{"compound": "Li2PuBr6", "space_group": "P-31m", "method": "r²SCAN+rVV10", "cell volume [Å³]": 252.3, "number of formula units Z": 1, "volume per atom [Å³]": 28.03}
{"compound": "Sr2FeVO6", "space_group": "I4/m", "method": "PBE+U", "cell volume [Å³]": 240.4, "number of atoms in the cell": 20, "volume per atom [Å³]": 12.02}